DFT results

r2SCAN+rVV10 predicts that HSi in P-3m1, No. 164 has a unit-cell volume of 64.17 Å³ and a number of formula units Z of 2.
r2SCAN+U gives Fe₅O₆ in P2₁, No. 4 a volume of the unit cell (44 atoms) of 448.8 Å³.
PET-MAD-S 1.6 (machine-learned potential) gives AuCuSn₂ in P-3m1, No. 164 a cell volume V (Z = 1) of 82.85 Å³.
r2SCAN meta-GGA predicts that Au₃In₃Pd₂ in P-62m, No. 189 has a volume of the conventional unit cell of 147.5 Å³ and a number of atoms in the cell of 8.